Simulation summary

C18H22CuN4O6 (space group P-1) by r²SCAN+rVV10 → other spins edge below the valence band top 0.63 eV, other spins edge above the conduction band bottom 0.86 eV
Cs2F6Rh (space group I4/mmm, no. 139) by DFT (r2SCAN) → elastic constant (C11) 27.6 GPa, elastic constant (C12) 13.1 GPa, elastic constant (C13) 12.7 GPa, elastic constant (C33) 26.8 GPa, elastic constant (C44) 7.1 GPa, elastic constant (C66) 6.5 GPa
AgZn2AlTe4 (space group I-42m), Te vacancy by r²SCAN+rVV10 with HSE06 band edges → zero phonon line (hole capture at charge -1) 1.46 eV, relaxation energy (hole capture at charge -1) 0.30 eV, mean phonon energy (hole capture at charge -1) 16 meV, classical barrier to nonradiative capture (hole capture at charge -1) 1.14 eV, emission peak if radiative (hole capture at charge -1) 1.16 eV, emission width at 300 K (hole capture at charge -1) 0.30 eV
CsF4H2KMg2 (space group Pmmm, no. 47) by r²SCAN+rVV10 → density 3.63 g/cm³, energy above competing phases 55 meV/atom, cohesive energy 3.83 eV/atom
Au3LaPt2 (space group Imm2, no. 44) by DFT (r2SCAN) → reflectance (450 nm) 56 %, reflectance (550 nm) 53 %, reflectance (633 nm) 55 %, reflectance (650 nm) 56 %
layered hexagonal MgMoN2, vacant N site by r²SCAN with HSE06 band edges → zero phonon line (hole capture at charge -1) 0.66 eV, relaxation energy (hole capture at charge -1) 0.17 eV, mean phonon energy (hole capture at charge -1) 59 meV, lower bound on the Huang Rhys factor (hole capture at charge -1) 2.8, classical barrier to nonradiative capture (hole capture at charge -1) 0.36 eV, emission peak if radiative (hole capture at charge -1) 0.50 eV
B3H18LiMgN2 (space group P6_3/m, no. 176) by DFT (r2SCAN) → electron density of states mass 0.82 m_e, effective density of conduction states at 300 K 1.9e+19 per cm³, distance to the next conduction band 0.18 eV, hole mass 4.6 m_e, hole density of states mass 4.1 m_e, effective density of valence states at 300 K 2.1e+20 per cm³
Cu2HfSe5Sr2 (space group C2/m, no. 12) by r²SCAN+rVV10 → magnetic moment 0.00 μB/atom